Compound  Method  Remark  Result
Pnma Ni2Si(001) on C2/m BaBiO3(111)  r²SCAN+rVV10  this method failed a lab check: work of separation  interfacial work of separation 3.17 J/m²
cubic TiIr3(110) on hexagonal MnAs(10-10)  r²SCAN+rVV10  -  interfacial work of separation 3.51 J/m²; minimum distance across the interface d_min 2.39 Å; contact potential difference -0.193 eV
tetragonal TiAl(110) on monoclinic Sb2AsS2(20-1)  r²SCAN+rVV10  this method failed a lab check: work of separation  interfacial work of separation 1.91 J/m²
Mg(0001) on B-ended TiB2(0001) (aluminium diboride structure)  r²SCAN+rVV10  -  interfacial work of separation 4.00 J/m²; work of adhesion (capped at twice the metal surface energy) 1.33 J/m²; contact angle θ 0 °; interfacial separation 1.75 Å
cubic PdCu3(111) on rhombohedral Ba3As2O8(0001)  r²SCAN+rVV10  this method failed a lab check: work of separation  interfacial work of separation 0.516 J/m²
hexagonal Pt2B(0001) on cubic Si(111)  r²SCAN+rVV10  this method failed a lab check: work of separation  interfacial work of separation 3.59 J/m²
F-43m InSb(110) on F-43m ZnSe(110)  r²SCAN+rVV10  -  interfacial work of separation 0.317 J/m²; minimum distance across the interface d_min 2.59 Å; dipole potential step across the interface -0.349 eV
tetragonal RbAgO(110) on orthorhombic Sb2S3(101)  r²SCAN+rVV10  -  interfacial work of separation 0.272 J/m²; minimum distance across the interface d_min 2.87 Å; dipole potential step across the interface -1.47 eV
SnO2(100) covered by Rh(111)  r²SCAN+rVV10  the interface didn't stay intact; this method failed a lab check: a work of adhesion's change between two substrates  interfacial work of separation 1.71 J/m²; work of adhesion (capped at twice the metal surface energy) 1.71 J/m²; contact angle θ 111 °
Ti2N(111) covered by TiN(001)  r²SCAN+rVV10  -  interfacial work of separation 2.78 J/m²; work of adhesion (capped at twice the metal surface energy) 2.78 J/m²; contact angle θ 56.1 °; interfacial separation 2.02 Å
cubic SrS(100) on cubic ZnS(100)  r²SCAN+rVV10  -  interfacial work of separation 0.648 J/m²; minimum distance across the interface d_min 2.27 Å; dipole potential step across the interface -1.33 eV
cubic ScN(100) on trigonal BaMg2Bi2(10-11)  r²SCAN+rVV10  -  interfacial work of separation 0.61 J/m²; minimum distance across the interface d_min 2.12 Å
cubic ZnS(110) on tetragonal Cu2CdSnS4(001)  r²SCAN+rVV10  -  interfacial work of separation 0.336 J/m²; minimum distance across the interface d_min 2.38 Å; dipole potential step across the interface -0.415 eV
cubic CdS(100) on orthorhombic BaB2Se6(001)  r²SCAN+rVV10  -  interfacial work of separation 0.286 J/m²; minimum distance across the interface d_min 2.84 Å; dipole potential step across the interface 0.439 eV
cubic AlAs(110) on cubic NaBr(100)  r²SCAN+rVV10  -  interfacial work of separation 0.222 J/m²; minimum distance across the interface d_min 2.62 Å; dipole potential step across the interface 0.863 eV
Cu(111) on ScPO4(100) (zircon structure)  r²SCAN+rVV10  this method failed a lab check: a work of adhesion's change between two substrates  interfacial work of separation 0.66 J/m²; work of adhesion (capped at twice the metal surface energy) 0.66 J/m²; contact angle θ 130 °
P-3m1 NiTe2(0001) on Cmce Ta3I7(001)  r²SCAN+rVV10  this method failed a lab check: work of separation  interfacial work of separation 0.18 J/m²
cubic InP(110) on orthorhombic InS(010)  r²SCAN+rVV10  -  interfacial work of separation 0.99 J/m²; minimum distance across the interface d_min 2.47 Å; dipole potential step across the interface -1.25 eV
cubic ScSe(100) on tetragonal Nb3Si(120)  r²SCAN+rVV10  -  interfacial work of separation 2.13 J/m²; minimum distance across the interface d_min 2.58 Å; contact potential difference -1.02 eV
WO3(001) covered by Zn(0001)  r²SCAN+rVV10  this method failed its lab check  interfacial work of separation 0.57 J/m²; work of adhesion (capped at twice the metal surface energy) 0.57 J/m²; contact angle θ 91 °
cubic Ag(100) on tetragonal ZrO2(001)  r²SCAN+rVV10  this method failed a lab check: work of separation  interfacial work of separation 0.641 J/m²
YF3(001) covered by Na(110)  r²SCAN+rVV10  this method failed a lab check: a work of adhesion's change between two substrates  interfacial work of separation 0.55 J/m²; work of adhesion (capped at twice the metal surface energy) 0.53 J/m²; contact angle θ 0 °
hexagonal ZrTe(11-20) on orthorhombic Y3TaO7(110)  r²SCAN+rVV10  this method failed a lab check: work of separation  interfacial work of separation 1.62 J/m²
tetragonal In(101) on hexagonal TiB2(0001), fit 3  r²SCAN+rVV10  -  interfacial work of separation 3.00 J/m²; minimum distance across the interface d_min 2.85 Å; contact potential difference -0.927 eV